Simulation summary

We ran SG4 on anti-Ruddlesden-Popper Ca4OSb2 (I4/mmm) and found that its conventional cell volume (Z = 2) is 349.8 Å³ and its volume per atom is 24.98 Å³.
When AlBaCa2 (Cmcm) is calculated with HSE06, the unit cell volume is 650.1 Å³ and the number of formula units Z is 4.
When ZnLa2N2 (I4/mmm) is calculated with r²SCAN, the conventional cell volume (10 atoms) is 180.8 Å³ and the volume per atom is 18.08 Å³.
We ran PBEsol on MgO3Ti (I4/m) and found that its conventional cell volume is 535.9 Å³ and its number of atoms in the cell is 40.
When AlFeMn (P4/nmm) is calculated with MACE-MPA-0 (machine-learned potential), the unit-cell volume (6 atoms) is 72.14 Å³ and the volume per atom is 12.02 Å³.
We ran r²SCAN on Br4Li2Zn (Pnma) and found that its volume of the conventional unit cell (28 atoms) is 693.0 Å³ and its volume per atom is 24.75 Å³.
When CuO (P4_2/mmc) is calculated with PET-MAD-S 1.6 (machine-learned potential), the unit cell volume is 42.73 Å³ and the number of atoms in the cell is 4.
We ran r²SCAN on vacancy-ordered double perovskite Cl6Cs2W (Fm-3m) and found that its unit cell volume (36 atoms) is 1097 Å³ and its volume per atom is 30.47 Å³.